Simulation summary

With DFT-PBEsol, we obtain for Lu2NO [P4/mmm] a volume of the conventional unit cell of 50.84 Å³, a number of formula units Z of 1 and a volume per atom of 12.71 Å³.
Calculations on LiLa<sub>2</sub>O<sub>2</sub>(AsO<sub>4</sub>) [C2] with DFT (r2SCAN) yield a volume of the conventional unit cell (Z = 2) of 279.8 Å³.
Calculations on RbCO3 [R-3c] with DFT (LDA) (remark: doubtful: it relaxed to a cell whose proportions differ from the given one's by over 8%) yield a volume of the conventional unit cell (hexagonal axes, Z = 6) of 529.6 Å³.
With DFT (r2SCAN), we obtain for Pd<sub>6</sub>SnSb [Fm-3m] a volume of the conventional unit cell (Z = 4) of 515.8 Å³.
Calculations on chalcopyrite CdGeP<sub>2</sub> with DFT (r2SCAN) yield a volume of the conventional unit cell (Z = 4) of 359.4 Å³ and a volume per atom of 22.46 Å³.
Calculations on SrCaCuN [Cmcm] with DFT-PBEsol yield a volume of the conventional unit cell of 330.3 Å³ and a number of formula units Z of 4.
With PET-MAD-S 1.6 (machine-learned potential), we obtain for Mg<sub>2</sub>Hf<sub>2</sub>Pt<sub>3</sub> [Cm] a volume of the conventional unit cell (Z = 2) of 258.7 Å³.
With MACE-MPA-0 (machine-learned potential), we obtain for La<sub>6</sub>Mn<sub>2</sub>InGaS<sub>14</sub> [P3] (remark: not the ground state) a volume of the conventional unit cell (24 atoms) of 569.5 Å³.
Calculations on Cs<sub>2</sub>Li<sub>2</sub>ZrSe<sub>4</sub> [C222] with DFT (r2SCAN) yield a volume of the conventional unit cell (18 atoms) of 582.0 Å³ and a volume per atom of 32.34 Å³.
With r2SCAN+U+rVV10, we obtain for Li<sub>2</sub>TlMnCl<sub>6</sub> [P-1] a volume of the conventional unit cell (Z = 1) of 248.4 Å³ and a volume per atom of 24.84 Å³.
Calculations on SrHfP<sub>2</sub> [R-3m] with PET-MAD-S 1.6 (machine-learned potential) yield a volume of the conventional unit cell (hexagonal axes) of 271.8 Å³, a number of formula units Z of 3 and a volume per atom of 22.65 Å³.
Calculations on Fe12O15(OH)6·H2O [C2] with r2SCAN+U+rVV10 yield a volume of the conventional unit cell of 810.6 Å³ and a number of formula units Z of 2.